Computed values

- amorphous indium gallium tin zinc oxide (Ga/(In+Ga+Sn+Zn) = 0.26, Sn/(In+Ga+Sn+Zn) = 0.23, Zn/(In+Ga+Sn+Zn) = 0.11): r2SCAN with HSE06's shift (remark: a learned potential made the glass) refractive index at a wavelength of 633 nm 2.050
- amorphous Zn80Sn20 oxide: r2SCAN with HSE06's shift (remark: a learned potential made the glass) refractive index at a wavelength of 633 nm 2.076
- amorphous In65Zn22Zr13 oxide: r2SCAN with HSE06's shift (remark: a learned potential made the glass) refractive index at a wavelength of 633 nm 2.100
- amorphous silicon boron titanium oxide (B/(Si+B+Ti) = 0.18, Ti/(Si+B+Ti) = 0.06): r2SCAN with HSE06's shift (remark: a learned potential made the glass) refractive index at a wavelength of 633 nm 1.475
- amorphous zinc hafnium tin zirconium oxide (Hf/(Zn+Hf+Sn+Zr) = 0.27, Sn/(Zn+Hf+Sn+Zr) = 0.22, Zr/(Zn+Hf+Sn+Zr) = 0.12): r2SCAN with HSE06's shift (remark: a learned potential made the glass) refractive index at a wavelength of 633 nm 2.058
- amorphous In59Sn23Si18 oxide: r2SCAN with HSE06's shift (remark: a learned potential made the glass) refractive index at a wavelength of 633 nm 1.993
- amorphous aluminum zinc indium oxide (Zn/(Al+Zn+In) = 0.35, In/(Al+Zn+In) = 0.26): r2SCAN with HSE06's shift (remark: a learned potential made the glass) refractive index at a wavelength of 633 nm 1.907
- amorphous Si–O–H (56 at.% Si, 9 at.% O and 35 at.% H, mass density 1.844 g cm⁻³): r2SCAN with HSE06's shift (remark: a learned potential made the glass; this method failed a lab check: refractive index) refractive index at a wavelength of 633 nm 2.840
- amorphous (In0.54Ga0.46)2O3: r2SCAN with HSE06's shift (remark: a learned potential made the glass) refractive index at a wavelength of 633 nm 2.036
- amorphous ITO (In:Sn = 61:39): r2SCAN with HSE06's shift (remark: a learned potential made the glass) refractive index at a wavelength of 633 nm 2.120
- amorphous indium tin zinc zirconium oxide (Sn/(In+Sn+Zn+Zr) = 0.29, Zn/(In+Sn+Zn+Zr) = 0.29, Zr/(In+Sn+Zn+Zr) = 0.08): r2SCAN with HSE06's shift (remark: a learned potential made the glass) refractive index at a wavelength of 633 nm 2.105
- amorphous In43Ga39Sn18 oxide: r2SCAN with HSE06's shift (remark: a learned potential made the glass) refractive index at a wavelength of 633 nm 2.034